Simulation summary

T1-pentamolybdenum trisilicide
functional: AM05
net magnetic moment per formula unit: 0.00 μB

Sc6CoGe2 in P-62m
functional: r²SCAN
net magnetic moment per formula unit: 1.84 μB

Mg3Zr2F14 in C2/m
functional: r²SCAN
net magnetic moment per formula unit: 0.00 μB

AuPTe in P21
functional: r2SCAN+rVV10
net magnetic moment per formula unit: 0.00 μB

CaLaAlO4 in I4mm
functional: HSEsol
net magnetic moment per formula unit: 0.00 μB

CaLa2PtGe2 in Cmcm
functional: r²SCAN
net magnetic moment per formula unit: 0.00 μB

CaTa2Ru3 in P-3m1
functional: r²SCAN
net magnetic moment per formula unit: 0.00 μB

Sc5Pb3 in P63/mcm
functional: LDA
net magnetic moment per formula unit: 0.00 μB

CaU4O13 in P-1
functional: r²SCAN
net magnetic moment per formula unit: 0.00 μB

LiPtGe in Pnma
functional: PBEsol
net magnetic moment per formula unit: 0.00 μB

Mg26SnSe27 in Fm-3m
functional: r2SCANh
net magnetic moment per formula unit: 0.00 μB

Sr2FeCuO4 in C2/m
functional: AK13
net magnetic moment per formula unit: 0.00 μB

CaAgI3 in P-3m1
functional: r²SCAN
net magnetic moment per formula unit: 0.00 μB

2H-cuprous aluminate
functional: r2SCAN+U
net magnetic moment per formula unit: 0.00 μB

Co3AgCu3 in R3m
functional: LDA
remark: another spin order may be lower
net magnetic moment per formula unit: 4.80 μB

MgCrPBr in Pmm2
functional: PBEsol
remark: another spin order may be lower
net magnetic moment per formula unit: 4.0 μB

Sr3(BO3)P in P63/mmc
functional: r²SCAN
net magnetic moment per formula unit: 0.00 μB

Ir2CrGa in P4/mmm
functional: r²SCAN
net magnetic moment per formula unit: 0.00 μB

Hf6TaCr3B8 in P6/mmm
functional: PBE
remark: another spin order may be lower
net magnetic moment per formula unit: 1.24 μB

CoNi2Zn in I4/mmm
functional: HSE12
net magnetic moment per formula unit: 3.07 μB

Ba2FeS4 in P-1
functional: r2SCAN+rVV10
net magnetic moment per formula unit: 0.00 μB

Ni2PdCl6 in P2/c
functional: PBE
net magnetic moment per formula unit: 0.00 μB

Ga3TiO6 in Cm
functional: r2SCAN+U
net magnetic moment per formula unit: 0.00 μB

PtSeS in P3m1
functional: r²SCAN
net magnetic moment per formula unit: 0.00 μB